tetragonal Tl2SiKrF6 (space group I4/mmm) by r²SCAN -> magnetic moment per formula unit 0.00 μB
tetragonal Pb2OSe (space group P4/nmm) by r²SCAN -> magnetic moment per formula unit 0.00 μB
orthorhombic Y2Mn3Ge4 (space group Cmce) by r²SCAN -> magnetic moment per formula unit 3.41 μB
KCrOF2 (space group P4/mmm) by GGA-PBE -> magnetic moment per formula unit 3.0 μB
tetragonal BaLaBi (space group I4/mmm) by r2SCAN+rVV10 (remark: the magnetic order is undecided) -> magnetic moment per formula unit 0.83 μB
cubic Mn3Sn (space group Fm-3m) by LDA (remark: not the ground state) -> magnetic moment per formula unit 9.09 μB
HfCoSn (space group F-43m) by r²SCAN -> magnetic moment per formula unit 0.00 μB
orthorhombic ScMn3P3 (space group Cmc21) by r2SCAN+rVV10 -> magnetic moment per formula unit 4.72 μB
orthorhombic KTiOSe (space group Pmm2) by vdW-DF2 (remark: another spin order may be lower) -> magnetic moment per formula unit 0.99 μB
monoclinic Co3BeSi4 (space group C2/m) by GGA-PBEsol -> magnetic moment per formula unit 0.00 μB
monoclinic Ba5Cd2Sb4O2 (space group C2/m) by r2SCAN+rVV10 -> magnetic moment per formula unit 0.00 μB
NiIr5Ga4 (space group P4/mmm) by r²SCAN -> magnetic moment per formula unit 1.69 μB
tetragonal K3NaW2Tc2O12 (space group I-42d) by r2SCAN+rVV10 -> magnetic moment per formula unit 0.00 μB
LaAmS3 (space group Pnma) by r²SCAN -> magnetic moment per formula unit 6.0 μB
Ba6Y2Cr4O15 (space group C2) by PBE+U -> magnetic moment per formula unit 0.00 μB
orthorhombic BaAu2SiSe4 (space group I222) by r2SCAN+rVV10 -> magnetic moment per formula unit 0.00 μB
chalcopyrite cadmium silicon phosphide by r²SCAN -> magnetic moment per formula unit 0.00 μB
orthorhombic Mg5CrAs4 (space group I212121) by r2SCAN+rVV10 -> magnetic moment per formula unit 4.0 μB
SrCdCoF6 (space group P-31c) by r2SCAN+U -> magnetic moment per formula unit 3.00 μB
K2W2O7 (space group P21/c) by r²SCAN -> magnetic moment per formula unit 0.00 μB
monoclinic SrV3O8 (space group C2/m) by HISS -> magnetic moment per formula unit 1.00 μB
tetragonal Pt4NiAu (space group P4/mmm) by GGA-PBEsol (remark: doubtful) -> magnetic moment per formula unit 1.34 μB
rhombohedral lanthanum orthoferrite (space group R-3c) by LAK (remark: other calculations of this phase find no net moment) -> magnetic moment per formula unit 5.00 μB
hexagonal Pb2Be4O7 (space group P63mc) by r²SCAN -> magnetic moment per formula unit 0.00 μB
rhombohedral LiRhF6 (space group R-3) by r²SCAN -> magnetic moment per formula unit 0.00 μB
monoclinic Na2Li3RuO4 (space group C2) by PBEsol+SOC (remark: another spin order may be lower) -> magnetic moment per formula unit 2.98 μB
BeAlPSe (space group P3m1) by r2SCAN+rVV10 -> magnetic moment per formula unit 0.00 μB
orthorhombic lithium nitridoferrate(II) (space group Immm) by r²SCAN (remark: doubtful: this method may have relaxed the cell to another structure than the given one) -> magnetic moment per formula unit 2.52 μB
orthorhombic KCaBr2Cl (space group Cmcm) by r2SCAN+rVV10 -> magnetic moment per formula unit 0.00 μB
orthorhombic Fe3Zn (space group Cmmm) by r²SCAN (remark: the magnetic order is undecided) -> magnetic moment per formula unit 0.00 μB
hexagonal SmPt4Al6 (space group P-6m2) by r²SCAN (remark: 4f moments left out) -> magnetic moment per formula unit 0.00 μB
Ba3RuTi2O9 (space group P4/mmm) by GGA-PBE (remark: doubtful; another spin order may be lower) -> magnetic moment per formula unit 0.67 μB